DFT results

We ran r2SCAN+rVV10 on the H_i defect in cubic BiPb3Te4 (#221) and found that its volume that one added H atom takes up is 2.3 Å³ and its change of the cell's net moment with one H atom added is 0.00 μB.